Calculated properties

compound & symmetry & system & method & remark & result \\
\hline
Fd-3m LaRu2(111) on P63/mmc MoS2(0001) & - & - & r2SCAN+rVV10 with HSE06 band edges & this method failed a lab check: a barrier's change between two metals on one substrate & electron barrier 0.41 eV; hole barrier 1.04 eV \\
AuAg₄Sb & Pm & - & DFT (r2SCAN) & - & permittivity at 633 nm (ε1) -14; permittivity at 633 nm (ε2) 15 \\
MoW & C2/m & - & r2SCAN+SOC & - & density of states within about 0.2 eV of the Fermi level 0.458 states/eV per atom \\
Mg₄Ge₃Se₅Te₂ & R3m & (0001) biaxial strain, ε = -3% & SCAN & - & volume 21.9 Å³/atom \\